Computed values

When rock-salt AsY (space group Fm-3m, No. 225) is calculated with PET-OMAD-S (machine-learned potential), the isotropically averaged linear thermal expansion coefficient (TEC) at 300 K is 8.439 10⁻⁶/K, the Grüneisen γ(300 K) is 1.286, the heat capacity at 300 K under constant pressure is 48.04 J/(mol K) and the S_298.15 is 68.72 J/(mol K). When Be2Hf2Tl (space group Cmmm, No. 65) is calculated with r²SCAN, the energy above the convex hull is 0.0 meV/atom, the cohesion energy is 4.69 eV atom⁻¹, the N(EF) is 0.42 per eV per atom, the bare linear specific-heat coefficient γb is 4.90 mJ/(mol K²), the density is 11.7 g/cm^3 and the heat of formation with spin-orbit effects included is -0.231 eV atom⁻¹.